Calculated properties

When MnF2 in P4/nbm is calculated with PBEsol+DMFT, the maximum PM-phase persistent d-shell moment is 4.931 μB and the highest instantaneous on-site magnetic moment of the d electrons is 4.937 μB. We ran PBEsol+DMFT on Al4CuTi in I4/mmm, no. 139 and found that its maximum PM-phase persistent d-shell moment is 0.389 μB and its highest instantaneous on-site magnetic moment of the d electrons is 1.701 μB. We ran PBEsol+DMFT on HfMnAs2O8 in I-4m2, no. 119 (remark: not the ground state) and found that its maximum PM-phase persistent d-shell moment is 4.862 μB and its highest instantaneous on-site magnetic moment of the d electrons is 4.876 μB. When Ni4N in Pm-3m (-2.4% biaxial strain in the (001) plane, other dimensions held) is calculated with PBEsol+DMFT, the maximum PM-phase persistent d-shell moment is 0.765 μB and the highest instantaneous on-site magnetic moment of the d electrons is 1.063 μB. When Fe5Pt4Mn in P4/m, no. 83 is calculated with PBEsol+DMFT, the maximum PM-phase persistent d-shell moment is 3.467 μB and the highest instantaneous on-site magnetic moment of the d electrons is 3.660 μB. When Ni7GaAs2 in I4/mmm is calculated with PBEsol+DMFT, the maximum PM-phase persistent d-shell moment is 0.075 μB, the highest instantaneous on-site magnetic moment of the d electrons is 0.996 μB and the ratio of the quasiparticle effective mass to the band mass is 1.383. We ran PBEsol+DMFT on Ni3Cu in R-3m and found that its maximum PM-phase persistent d-shell moment is 0.333 μB, its highest instantaneous on-site magnetic moment of the d electrons is 1.043 μB and its ratio of the quasiparticle effective mass to the band mass is 2.231. When VP4 (vanadium tetraphosphide) in C2/c, no. 15 (ε_biax = +0.5% in the (100) plane) is calculated with PBEsol+DMFT, the maximum PM-phase persistent d-shell moment is 0.636 μB, the highest instantaneous on-site magnetic moment of the d electrons is 1.976 μB and the ratio of the quasiparticle effective mass to the band mass is 1.646. When NiTeO in P4/nmm is calculated with PBEsol+DMFT, the maximum PM-phase persistent d-shell moment is 1.721 μB and the highest instantaneous on-site magnetic moment of the d electrons is 1.826 μB. When Ni2Co3Pd2 in R3m, no. 160 (ε_biax = -2% in the (11-20) plane) is calculated with PBEsol+DMFT, the maximum PM-phase persistent d-shell moment is 1.392 μB, the highest instantaneous on-site magnetic moment of the d electrons is 1.813 μB and the ratio of the quasiparticle effective mass to the band mass is 3.336. We ran PBEsol+DMFT on CuNiTa in P-6m2, no. 187 and found that its maximum PM-phase persistent d-shell moment is 0.081 μB, its highest instantaneous on-site magnetic moment of the d electrons is 1.036 μB and its ratio of the quasiparticle effective mass to the band mass is 1.179. When AlCo2Mn in Fm-3m, no. 225 is calculated with PBEsol+DMFT, the maximum PM-phase persistent d-shell moment is 3.235 μB and the highest instantaneous on-site magnetic moment of the d electrons is 3.459 μB. When NbPtSe2Te2 in P-3m1 is calculated with PBEsol+DMFT, the maximum PM-phase persistent d-shell moment is 0.234 μB, the highest instantaneous on-site magnetic moment of the d electrons is 1.776 μB and the ratio of the quasiparticle effective mass to the band mass is 1.149. When Pd5Co2Fe in Cmmm, no. 65 is calculated with PBEsol+DMFT, the maximum PM-phase persistent d-shell moment is 2.904 μB and the highest instantaneous on-site magnetic moment of the d electrons is 3.022 μB. When Ti2FeCoNi2GaAl in Pmm2 (1 + 1 superlattice) is calculated with PBEsol+DMFT, the maximum PM-phase persistent d-shell moment is 0.528 μB, the highest instantaneous on-site magnetic moment of the d electrons is 1.744 μB and the ratio of the quasiparticle effective mass to the band mass is 1.530. We ran PBEsol+DMFT on Ni5CoFe in R3m, no. 160 and found that its maximum PM-phase persistent d-shell moment is 1.983 μB and its highest instantaneous on-site magnetic moment of the d electrons is 2.470 μB. We ran PBEsol+DMFT on a Ni_{Co} center in CuPdPtCo in P4mm, no. 99 (sublattice concentration 1/8) and found that its maximum PM-phase persistent d-shell moment is 1.783 μB and its highest instantaneous on-site magnetic moment of the d electrons is 1.968 μB. We ran PBEsol+DMFT on IrNbSi2 in Pmc2_1, no. 26 and found that its maximum PM-phase persistent d-shell moment is 0.083 μB, its highest instantaneous on-site magnetic moment of the d electrons is 1.695 μB and its ratio of the quasiparticle effective mass to the band mass is 1.066. When CoCr8 in I4/mmm, no. 139 is calculated with PBEsol+DMFT, the maximum PM-phase persistent d-shell moment is 0.807 μB and the highest instantaneous on-site magnetic moment of the d electrons is 1.998 μB. We ran PBEsol+DMFT on Cu4Ni3Ru in Cmm2, no. 35 (shear strain of +2.25% between the [010] and [100] directions) and found that its maximum PM-phase persistent d-shell moment is 0.438 μB, its highest instantaneous on-site magnetic moment of the d electrons is 1.519 μB and its ratio of the quasiparticle effective mass to the band mass is 1.778. When RhAl (rhodium aluminide) in P2_13, no. 198 is calculated with PBEsol+DMFT, the maximum PM-phase persistent d-shell moment is 0.021 μB, the highest instantaneous on-site magnetic moment of the d electrons is 1.125 μB and the ratio of the quasiparticle effective mass to the band mass is 1.078. We ran PBEsol+DMFT on Co6CdHg2Si3 in Cmmm and found that its maximum PM-phase persistent d-shell moment is 0.193 μB, its highest instantaneous on-site magnetic moment of the d electrons is 1.337 μB and its ratio of the quasiparticle effective mass to the band mass is 1.486. We ran PBEsol+DMFT on TiS (titanium monosulfide) in P-6m2, no. 187 and found that its maximum PM-phase persistent d-shell moment is 0.000 μB, its highest instantaneous on-site magnetic moment of the d electrons is 1.579 μB and its ratio of the quasiparticle effective mass to the band mass is 1.177. When Ni4Cr in I4/m, no. 87 is calculated with PBEsol+DMFT, the maximum PM-phase persistent d-shell moment is 0.881 μB, the highest instantaneous on-site magnetic moment of the d electrons is 2.310 μB and the ratio of the quasiparticle effective mass to the band mass is 1.768.